Simulation summary

compound  symmetry  functional  result
Mg2SnSiN4  I-4  MACE-MPA-0 (machine-learned potential)  unit-cell volume (16 atoms) 201.8 Å³
ordered GaAs0.75Sb0.25  No. 25  DFT-PBEsol  unit-cell volume (8 atoms) 192.6 Å³
NaInSi2O6 clinopyroxene  -  r2SCAN+rVV10  unit-cell volume 460.4 Å³; number of atoms in the cell 40
Y3Cu4Ge4  No. 71  SevenNet-0 (machine-learned potential)  unit-cell volume 391.6 Å³; number of formula units Z 2
SrAlSiH  No. 156  optB88-vdW  unit-cell volume (4 atoms) 76.36 Å³
MgBeTi2V2O8  No. 4  r2SCAN+U  unit-cell volume (Z = 2) 290.6 Å³
ordered Cd0.25Mg0.75S0.5Se0.5  No. 156  DFT-PBE  unit-cell volume 204.9 Å³; number of atoms in the cell 8
NiAgCo2  No. 99  SevenNet-0 (machine-learned potential)  unit-cell volume (4 atoms) 50.03 Å³
Rb2Pb2AsP  R3m  hybrid DFT (HSE06)  unit-cell volume (hexagonal axes) 624.1 Å³; number of formula units Z 3
Mg3NP  No. 221  DFT-PBEsol  unit-cell volume 71.70 Å³; number of atoms in the cell 5
Hf2Fe6B  No. 225  PET-OMat-S (machine-learned potential)  unit-cell volume (Z = 4) 439.7 Å³
Fe2NiB  No. 62  DFT (r2SCAN)  unit-cell volume 156.3 Å³; number of atoms in the cell 16; volume per atom 9.770 Å³
Y3Al2  P42/mnm  DFT-PBE  unit-cell volume 518.7 Å³; number of formula units Z 4
anti-Ruddlesden–Popper Ca4As2O  -  MACE-MPA-0 (machine-learned potential)  unit-cell volume 325.7 Å³; number of formula units Z 2; volume per atom 23.27 Å³
Rb2AgVSe4  No. 70  DFT (r2SCAN)  unit-cell volume (Z = 8) 2013 Å³
Ba2BiTaO6  No. 123  DFT (LDA)  unit-cell volume (10 atoms) 153.8 Å³; volume per atom 15.38 Å³